Simulation summary

According to HSE, LaMn2Ge2N [Cmmm, No. 65] has a total magnetic moment of 0.00 μB per formula unit.
According to r²SCAN, Fe2Pd4Ni5 [C2/m, No. 12] (remark: another spin order may be lower) has a net moment per formula unit of 11.21 μB.
According to r²SCAN, NaCaTiTaO6 [P-1, No. 2] has a magnetic moment of 0.00 μB per formula unit.
According to r²SCAN, PaP2O7 [P2_12_12_1, No. 19] has a total spin moment of 1.0 μB/formula unit.
According to optB88-vdW, Y3TiO6 [R3, No. 146] (remark: another spin order may be lower) has a total spin moment of 1.00 μB per formula unit.
According to r²SCAN, Tb(CN2)F [Cmcm] (remark: 4f moments left out) has a magnetic moment of 0.00 μB/formula unit.
According to r²SCAN, BaAuP [P-6m2] has a net magnetic moment of 0.00 μB per formula unit.
According to HSE, NaNb6O15F [Amm2, No. 38] has a net moment per formula unit of 0.00 μB.
At the GGA-PBE level, Zr6Fe7Al16 [Fm-3m, No. 225] shows a total magnetic moment of 1.54 μB per formula unit.
According to r2SCAN+U, Ni12Rh2O15 [C2/m] has a net moment m per formula unit of 0.00 μB.
According to GGA-PBE, HfMnSi2 [Immm, No. 71] has a total spin moment of 0.00 μB/formula unit.
At the r²SCAN level, CeThSi4 [I-4m2] (remark: the magnetic order is undecided) shows a magnetic moment per formula unit of 0.00 μB.
According to r²SCAN, BaBe6Si2P2 [C2/m, No. 12] has a total magnetic moment of 0.00 μB/formula unit.
According to PBE+U, Cd2Ni2Ta2O9 [P-3c1, No. 165] (remark: another spin order may be lower) has a magnetic moment of 4.00 μB per formula unit.
At the r2SCAN+rVV10 level, Si4SeS7 [Cccm, No. 66] shows a magnetic moment of 0.00 μB/formula unit.
According to GGA-PBE, CaCo2Zn3 [P6/mmm, No. 191] has a net moment per formula unit of 0.00 μB.